Simulation summary

wurtzite AlN [P63mc], Si on Al's site by hybrid DFT (HSE06) (remark: shallow levels aren't counted) -> highest charge state in which the defect is stable 1 e, most negative thermodynamically stable charge state -1 e
Tl2InTaCl8 [P2/m] by r²SCAN+rVV10 shifted to the HSE06 gap -> n(0) 2.28, optical dielectric constant 5.18, birefringence Δn at long wavelengths 0.700, refractive-index anisotropy at 589 nm 1.363, direct-transition absorption onset at α = 1 × 10⁴ cm⁻¹ 1.35 eV, calculated onset energy in excess of the band gap Eg 0.00 eV
monoclinic InPS₄ [P2₁/c] by r²SCAN+rVV10 -> number of 5s electrons per indium atom in filled states 0.9, centre of gravity of the occupied In 5s states with respect to the top of the valence band -6.07 eV, number of 5p electrons per indium atom in filled states 1.5, number of 3p electrons per phosphorus atom in filled states 2.8, number of 3p electrons per sulfur atom in filled states 4.5, centre of gravity of the occupied S 3p states with respect to the top of the valence band -2.37 eV
tetragonal Sr₂GaO₄ [I4/mmm] by AM05 -> calculated bandgap 0.00 eV
RbTmS2 [R-3m], (10-14) surface, ending in S over RbTm by r²SCAN+rVV10 (remark: 4f levels left out) -> mean in-plane tensile surface stress 0.6 N/m
monoclinic Rb₂CdThSe₄ [P2/m] by r²SCAN+rVV10 -> centre of gravity of the occupied Th 5f states with respect to the top of the valence band -1.14 eV, number of 4p electrons per selenium atom in filled states 4.9, centre of gravity of the occupied Se 4p states with respect to the top of the valence band -1.58 eV
hexagonal ScAl₃C₃ [P6₃/mmc], holes by HSE06 + SOC -> thermopower at 900 K for a doping level of 1e+18 cm⁻³ 220 μV/K, thermopower at 900 K for a doping level of 1e+19 cm⁻³ 352 μV/K, thermopower at 900 K for a doping level of 1e+20 cm⁻³ 175 μV/K
P63/mmc InGaO3(11-20) on Pm-3m ScF3(110) by r²SCAN+rVV10 with HSE06 band edges -> hole barrier from InGaO₃ into ScF₃ 2.68 eV, electron barrier from ScF₃ into InGaO₃ -2.82 eV
NaLuPd6O8 [Pm-3] by DFT (r2SCAN) -> main component Vzz of the EFG tensor at Na 0.00 ×10²¹ V/m², main component Vzz of the EFG tensor at Lu 0.00 ×10²¹ V/m², main component Vzz of the EFG tensor at O -11.3 ×10²¹ V/m², EFG asymmetry (O) 0.00, O NQCC (absolute value) 6.98 MHz, highest-frequency O NQR line 2.10 MHz
monoclinic Y₂ZnTiO₆ [P2₁/c] by DFT (r2SCAN) -> C44 114 GPa, C55 83.4 GPa, C66 67.7 GPa, C15 1.4 GPa, C25 -0.8 GPa, C35 1.8 GPa
tetragonal CrPd₁₄Au [P4/mmm] by DFT (r2SCAN) -> volume magnetization μ0M 0.010 T, spin polarization ratio at the Fermi level 55 %
hexagonal ordered Rb₀.₅K₀.₅S [P6̄2m] by r²SCAN+rVV10 -> hull distance 0.0 meV atom⁻¹, cohesive energy of the solid 3.09 eV atom⁻¹, calculated density 2.46 g/cm³
rhombohedral W₂Ru₅ [R3̄m], -1.2% (0001) biaxial strain by r²SCAN+SOC -> DOS near EF (about ±0.2 eV) 1.074 states/eV per atom
monoclinic C₆H₁₆Cl₂N₂Pd [Cc] by r²SCAN+rVV10 -> formation energy per atom -0.25 eV atom⁻¹
rhombohedral CsK₂Ag₃As₂ [R3̄m], (0001) facet by r²SCAN+rVV10 -> surface energy 0.37 J/m²
CuBr(110) (F4̄3m)/Ar(100) (Fm3̄m), fit 2 by r²SCAN+rVV10 with HSE06 band edges -> hole barrier from CuBr into Ar 5.01 eV, electron barrier from Ar into CuBr -3.22 eV
Cs2Rb2HgSb2 [R-3m], +1% biaxial strain in the (0001) plane by hybrid DFT (HSE06) -> calculated bandgap 1.24 eV
diamond-cubic Ge [Fd3̄m], interstitial Na diffusion, charge state +1 by DFT (r2SCAN) -> barrier to long-range migration in three dimensions 0.97 eV
monoclinic Sr₆NiRu₂O₁₂ [C2/m] by r²SCAN+U -> shortest Ru–O bond length 1.88 angstrom, shortest Ni–O bond length 2.01 angstrom, shortest Sr–O bond length 2.39 angstrom
tetragonal Mg₃HfZr₁₂ [P4/mmm] by DFT (r2SCAN) -> NN Zr–Zr separation 3.13 angstrom, shortest Mg–Zr bond length 3.16 angstrom, shortest Hf–Zr bond length 3.17 angstrom
tetragonal HoNiSb₂ [P4/nmm] by DFT (r2SCAN) -> CIELAB lightness L* 72, CIELAB a* 6, colour coordinate b* -10, chroma C* 12
monoclinic Bi₆VO₈(PO₄)₂ [C2] by r²SCAN+U -> density of states effective mass for electrons 15 m_0, Nc at 300 K 1.4e+21 per cm³, energy offset of the next same-spin conduction band 0.09 eV, mh 10 m_0, density-of-states mass md* for holes 8.4 m_0, effective density of states at the valence band edge at 300 K 6.1e+20 per cm³
Ho(SO4)(OH) [P21/c] by DFT (r2SCAN) (remark: 4f levels left out) -> hull distance 0.0 meV atom⁻¹, calculated density 5.31 g/cm³
tetragonal TaFePt₆ [P4/mmm] by DFT (r2SCAN) -> hull distance 0.0 meV atom⁻¹, cohesive energy of the solid 6.39 eV atom⁻¹, calculated density 19.27 g/cm³, heat of formation with spin-orbit effects included -0.532 eV atom⁻¹